DFT results

* Ba2TiO4 (P21/c), Ti vacancy: r2SCAN with HSE06 band edges (remark: further charges may be stable) transition level (0/-2) above Ev 2.41 eV, transition level (0/-2) below Ec 3.32 eV, triple acceptor level (-2/-3) above Ev 2.92 eV, triple acceptor level (-2/-3) below Ec 2.81 eV, transition level (-3/-4) above Ev 3.02 eV, transition level (-3/-4) below Ec 2.71 eV